DFT results

- GaZn₂Hf₂ in C2/m: r²SCAN intensity reflection coefficient at 450 nm 43 %, intensity reflection coefficient at 550 nm 49 %, intensity reflection coefficient at 633 nm 49 %, intensity reflection coefficient at 650 nm 50 %